Computed values

Task: estimate the DFT (PBEsol) result for In2Al3As2Sb3 (Imm2).
Answer: longitudinal wave velocity of the polycrystalline aggregate 4.370 km/s, transverse wave speed cT in a polycrystalline solid 2.408 km/s and θD from elastic constants 261.3 K

Task: estimate the DFT (PBEsol) result for rhombohedral LaFe₂Si (R3̄m, #166).
Answer: longitudinal wave velocity of the polycrystalline aggregate 5.168 km/s, transverse wave speed cT in a polycrystalline solid 2.668 km/s and θD from elastic constants 340.8 K

Q: What does hybrid DFT (HSE06) give for Ba2MgCdPt4In2 (C222)?
A: The longitudinal wave velocity of the polycrystalline aggregate is 3.207 km/s, the transverse wave speed cT in a polycrystalline solid is 1.434 km/s and the θD from elastic constants is 167.4 K.

Task: estimate the DFT (PBEsol) result for monoclinic RbCu₂AgTeSe (Cm, #8).
Answer: longitudinal wave velocity of the polycrystalline aggregate 2.403 km/s, transverse wave speed cT in a polycrystalline solid 1.367 km/s and θD from elastic constants 146.3 K

Task: estimate the DFT (r2SCAN) result for tetragonal Fe₂Co₅Ni (I4/mmm, #139).
Answer: longitudinal wave velocity of the polycrystalline aggregate 5.991 km/s, transverse wave speed cT in a polycrystalline solid 3.083 km/s and θD from elastic constants 462.2 K

Q: What does HSEsol give for tetragonal ordered Ba₀.₅Sr₀.₅Mg (P4/mmm, #123)?
A: The longitudinal wave velocity of the polycrystalline aggregate is 3.481 km/s, the transverse wave speed cT in a polycrystalline solid is 2.091 km/s and the θD from elastic constants is 204.2 K.